Computed values

r2SCAN gives MnNi₆Ge₄Si₂ (P6/mmm, #191) a cell volume V of 163.3 Å³ and a number of formula units Z of 1.

r2SCAN gives LuSc2Pt4In (R-3m) a cell volume V (hexagonal axes) of 436.6 Å³ and a number of atoms in the cell of 24.

r2SCAN gives cubic dicalcium germanide a cell volume V (Z = 4) of 369.0 Å³ and a volume per atom of 30.75 Å³.

r2SCAN predicts that NiIrS₄ (P2₁/c, #14) has a cell volume V (12 atoms) of 185.5 Å³.

r2SCAN+rVV10 predicts that Li₂WO₃(TeO₃) (P3, #143) has a cell volume V (Z = 1) of 111.8 Å³ and a volume per atom of 11.18 Å³.

PBE+D3(BJ) gives TiZrS4 (P-3m1) a cell volume V of 238.3 Å³ and a number of formula units Z of 2.

r2SCAN gives Mg2Ag6In (P42/mnm) a cell volume V of 324.2 Å³, a number of atoms in the cell of 18 and a volume per atom of 18.01 Å³.

SevenNet-0 (machine-learned potential) predicts that Ca₂TaNO₃ (Cmcm, #63) has a cell volume V (Z = 4) of 390.3 Å³.

r2SCAN+rVV10 predicts that C₁₇H₁₁N₃ (P1̄, #2) has a cell volume V (62 atoms) of 601.4 Å³.

r2SCAN predicts that Sc₃Te₂ (Pnma, #62) has a cell volume V (Z = 4) of 477.4 Å³ and a volume per atom of 23.87 Å³.

MACE-MPA-0 (machine-learned potential) predicts that Zn3HgSe4 (Cm) has a cell volume V of 406.7 Å³ and a number of formula units Z of 2.

PBEsol predicts that ZrW₃TiC₅ (R3m, #160) has a cell volume V (hexagonal axes, Z = 3) of 318.4 Å³.